First-principles data

1. OsTeSe (space group Pmn21): LDA (remark: doubtful: it includes the strain energy of another functional's geometry) formation energy -0.14 eV per atom
2. Co3YB2 (space group #191): revPBE formation energy -0.47 eV per atom
3. InTlRbCsTe2 (space group #6): PET-OMat-S (machine-learned potential) formation energy -0.64 eV per atom
4. Ga4AuTi5 (space group #123): r2SCAN formation energy -0.51 eV per atom
5. Fe2Sc2Pa (space group #71): r2SCAN formation energy -0.04 eV per atom
6. Ta6LiC6F2 (space group #115): PBEsol formation energy -1.12 eV per atom
7. CdKRbO2 (space group #107): MACE-MPA-0+D3(BJ) (machine-learned potential) formation energy -1.22 eV per atom
8. Mg4Zn3CdTe8 (space group C2): LDA formation energy -0.53 eV per atom
9. Fe9Ca4O17 (space group #1): r²SCAN+U formation energy -2.13 eV per atom
10. InPdCoHf (space group #215): BEEF-vdW (remark: doubtful: it includes the strain energy of another functional's geometry) formation energy -0.41 eV per atom
11. AlIn3As2Sb2 (space group #115): BEEF-vdW formation energy -0.18 eV per atom
12. MoTi (space group #227): PET-OMAD-S (machine-learned potential) formation energy -0.11 eV per atom